Calculated properties

full-Heusler Na₂TlSb; r2SCAN+rVV10; net magnetic moment: 0.00 μB/formula unit
BiSc₆S₄ (Cmcm); r2SCAN; magnetic moment per formula unit: 0.00 μB
LuPt3B (P4mm); r2SCAN; total magnetic moment: 0.00 μB/formula unit
Ba₃CoSb₂O₉ (P6₃/mmc); r2SCAN+U; net moment: 0.00 μB/formula unit